* In0.6875Ga0.3125As/InAs0.5P0.5 on In0.75Al0.25As(001): HSE06 with spin–orbit coupling Ec(second layer) - Ec(first layer) 0.199 eV, Ev(first layer) - Ev(second layer) 0.211 eV, computed bandgap of the first layer 0.405 eV, computed bandgap of the second layer 0.815 eV
* In₀.₅₆₂₅Al₀.₁₈₇₅Ga₀.₂₅As/In₀.₁₈₇₅Al₀.₅Ga₀.₃₁₂₅As₀.₂₅Sb₀.₇₅ heterojunction on InP(001): HSE06 with spin–orbit coupling Ec(second layer) - Ec(first layer) 0.834 eV, Ev(first layer) - Ev(second layer) -0.613 eV, computed bandgap of the first layer 0.882 eV, computed bandgap of the second layer 1.10 eV
* HgₓMg₁₋ₓS (x = 0.25)/MgS₁₋ₓSeₓ (x = 0.0625) heterojunction on ZnSe(001): HSE06 with spin–orbit coupling Ec(second layer) - Ec(first layer) 0.984 eV, Ev(first layer) - Ev(second layer) 0.484 eV, computed bandgap of the first layer 2.879 eV, computed bandgap of the second layer 4.347 eV
* β-Al0.75Ga1.25O3/β-Ga2O3 on β-Ga2O3(010): a dielectric-dependent hybrid with spin–orbit coupling Ec(second layer) - Ec(first layer) -0.748 eV, computed bandgap of the first layer 5.781 eV, computed bandgap of the second layer 5.041 eV
* InₓGa₁₋ₓSb (x = 0.5)/AlAs₁₋ₓSbₓ (x = 0.875) heterojunction on In₀.₂₅Al₀.₇₅Sb(001): HSE06 with spin–orbit coupling Ec(second layer) - Ec(first layer) 0.535 eV, Ev(first layer) - Ev(second layer) 0.440 eV, computed bandgap of the first layer 0.271 eV, computed bandgap of the second layer 1.25 eV
* PbHfO3/Ba0.5Sr0.5Sn0.5Ti0.5O3 on PbHfO3(001): a dielectric-dependent hybrid with spin–orbit coupling (remark: this method failed a lab check: barrier for electrons) Ec(second layer) - Ec(first layer) 0.448 eV
* Al₀.₃₇₅Ga₀.₆₂₅As₀.₈₁₂₅P₀.₁₈₇₅/Hg₀.₁₂₅Zn₀.₁₂₅Mg₀.₇₅S₀.₆₈₇₅Se₀.₃₁₂₅ heterojunction on GaAs(110): HSE06 with spin–orbit coupling (remark: this method failed a lab check: barrier for electrons) Ec(second layer) - Ec(first layer) -0.584 eV
* β-AlₓIn₁₋ₓGaO₃ (x = 0.75)/β-Ga₂O₃ heterojunction on β-Ga₂O₃(2̄01): a dielectric-dependent hybrid with spin–orbit coupling Ec(second layer) - Ec(first layer) -0.544 eV, computed bandgap of the first layer 5.53 eV, computed bandgap of the second layer 5.05 eV
* ZnS₁₋ₓTeₓ (x = 0.375)/ZnₓCd₁₋ₓS (x = 0.625) heterojunction on ZnSe(001): HSE06 with spin–orbit coupling Ec(second layer) - Ec(first layer) -0.434 eV, Ev(first layer) - Ev(second layer) 1.037 eV, computed bandgap of the first layer 2.031 eV, computed bandgap of the second layer 2.634 eV
* GaAs₁₋ₓPₓ (x = 0.0625)/AlₓGa₁₋ₓAs (x = 0.6875) heterojunction on GaAs(001): HSE06 with spin–orbit coupling Ec(second layer) - Ec(first layer) 0.223 eV, Ev(first layer) - Ev(second layer) 0.377 eV, computed bandgap of the first layer 1.354 eV, computed bandgap of the second layer 1.954 eV
* AlSb/In₀.₄₃₇₅Ga₀.₅₆₂₅As₀.₀₆₂₅Sb₀.₉₃₇₅ heterojunction on GaSb(001): HSE06 with spin–orbit coupling Ec(second layer) - Ec(first layer) -0.639 eV, Ev(first layer) - Ev(second layer) -0.523 eV, computed bandgap of the first layer 1.456 eV, computed bandgap of the second layer 0.294 eV
* BaₓPb₁₋ₓHfO₃ (x = 0.5)/BaSnₓGe₁₋ₓO₃ (x = 0.25) heterojunction on LaScO₃(001): a dielectric-dependent hybrid with spin–orbit coupling (remark: this method failed a lab check: barrier for electrons) Ec(second layer) - Ec(first layer) -2.683 eV
* AlₓGa₁₋ₓSb (x = 0.75)/GaAs₁₋ₓSbₓ (x = 0.75) heterojunction on InAs₀.₆₂₅P₀.₃₇₅(001): HSE06 with spin–orbit coupling Ec(second layer) - Ec(first layer) -0.504 eV, Ev(first layer) - Ev(second layer) -0.148 eV, computed bandgap of the first layer 1.191 eV, computed bandgap of the second layer 0.539 eV
* Cd₀.₈₇₅Mg₀.₁₂₅S₀.₉₃₇₅Se₀.₀₆₂₅/ZnS₀.₃₁₂₅Se₀.₁₂₅Te₀.₅₆₂₅ heterojunction on MgS₀.₁₈₇₅Se₀.₈₁₂₅(001): HSE06 with spin–orbit coupling Ec(second layer) - Ec(first layer) 0.794 eV, Ev(first layer) - Ev(second layer) -1.131 eV, computed bandgap of the first layer 2.261 eV, computed bandgap of the second layer 1.924 eV
* β-(AlₓGa₁₋ₓ)₂O₃ (x = 0.25)/β-AlInₓGa₁₋ₓO₃ (x = 0.5) heterojunction on β-Al₀.₅Ga₁.₅O₃(010): a dielectric-dependent hybrid with spin–orbit coupling Ec(second layer) - Ec(first layer) -0.536 eV, computed bandgap of the first layer 5.583 eV, computed bandgap of the second layer 5.173 eV
* Al0.375Ga0.625As/In0.0625Ga0.9375As0.875P0.125 on AlAs(001): HSE06 with spin–orbit coupling Ec(second layer) - Ec(first layer) -0.307 eV, Ev(first layer) - Ev(second layer) -0.182 eV, computed bandgap of the first layer 1.786 eV, computed bandgap of the second layer 1.297 eV
* SrSnO₃/PbZrO₃ heterojunction on SrSnO₃(001): a dielectric-dependent hybrid with spin–orbit coupling (remark: this method failed a lab check: barrier for electrons) Ec(second layer) - Ec(first layer) 0.545 eV
* ZnO/MgₓZn₁₋ₓO (x = 0.125) heterojunction on ZnO(101̄0): HSE06 with spin–orbit coupling Ec(second layer) - Ec(first layer) 0.159 eV, computed bandgap of the first layer 2.47 eV, computed bandgap of the second layer 2.73 eV
* AlAs₁₋ₓPₓ (x = 0.5625)/GaAs₁₋ₓPₓ (x = 0.4375) heterojunction on GaAs₀.₅₆₂₅P₀.₄₃₇₅(001): HSE06 with spin–orbit coupling Ec(second layer) - Ec(first layer) 0.519 eV, Ev(first layer) - Ev(second layer) -0.649 eV, computed bandgap of the first layer 2.05 eV, computed bandgap of the second layer 1.92 eV
* AlAs₁₋ₓPₓ (x = 0.9375)/In₀.₁₈₇₅Al₀.₃₇₅Ga₀.₄₃₇₅P heterojunction on Al₀.₅₆₂₅Ga₀.₄₃₇₅P(001): HSE06 with spin–orbit coupling Ec(second layer) - Ec(first layer) 0.315 eV, Ev(first layer) - Ev(second layer) -0.386 eV, computed bandgap of the first layer 2.163 eV, computed bandgap of the second layer 2.092 eV
* Si₀.₄₃₇₅Ge₀.₅Sn₀.₀₆₂₅/Ge heterojunction on Si₀.₂₅Ge₀.₇₅(001): HSE06 with spin–orbit coupling Ec(second layer) - Ec(first layer) 0.127 eV, Ev(first layer) - Ev(second layer) -0.299 eV, computed bandgap of the first layer 0.875 eV, computed bandgap of the second layer 0.704 eV
* InAs/GaSb heterojunction on Al₀.₁₂₅Ga₀.₈₇₅Sb(110): HSE06 with spin–orbit coupling Ec(second layer) - Ec(first layer) 0.925 eV, Ev(first layer) - Ev(second layer) -0.588 eV, computed bandgap of the first layer 0.242 eV, computed bandgap of the second layer 0.578 eV [observed: the interface of GaSb with InAs: conduction band offset = 0.92 eV (in size), valence band offset = 0.5 eV (GaSb's edge is the higher)]
* In0.0625Al0.5Ga0.4375As/AlAs on GaAs(110): HSE06 with spin–orbit coupling Ec(second layer) - Ec(first layer) -0.232 eV, Ev(first layer) - Ev(second layer) 0.327 eV, computed bandgap of the first layer 1.87 eV, computed bandgap of the second layer 1.97 eV
* HgₓZn₁₋ₓSe (x = 0.0625)/HgₓMg₁₋ₓS (x = 0.1875) heterojunction on ZnSe(001): HSE06 with spin–orbit coupling Ec(second layer) - Ec(first layer) -0.030 eV, Ev(first layer) - Ev(second layer) 1.151 eV, computed bandgap of the first layer 2.073 eV, computed bandgap of the second layer 3.194 eV